crystal; space group; functional; remark; result
SrCoSeO2; P4/mmm; PBEsol; -; total magnetic moment 0.00 μB/formula unit
Ca8NbMo15O32; C2/m; r²SCAN+U; -; total spin moment per formula unit 7.00 μB
Ir4Be3Zn; P4/mmm; r2SCAN; -; magnetic moment per formula unit 0.00 μB
RuSe2; Pnnm; r²SCAN+rVV10; -; total magnetic moment per formula unit 0.00 μ_B
NbIrCoAl; F-43m; PBEsol; -; total magnetic moment 1.96 μB per formula unit
HgIBr; Cc; r²SCAN+rVV10; -; net magnetic moment 0.00 μB/formula unit
Ba2MnAlN3; P21; r2SCAN; -; magnetic moment 0.00 μB per formula unit
normal spinel MnGa2O4; -; HSE06; -; total magnetic moment per formula unit 0.00 μ_B
MnFe3Co2Ni2; Amm2; PBEsol; "doubtful; another spin order may be lower"; magnetic moment per formula unit 8.58 μB
oP10-CrB4; -; r2SCAN; -; total magnetic moment per formula unit 0.00 μB
Mg4MnTe5; I-4; r²SCAN+rVV10; the magnetic order is undecided; magnetic moment per formula unit 5.0 μB
La3Zn; Pm-3m; r2SCAN; -; net moment 0.00 μB/formula unit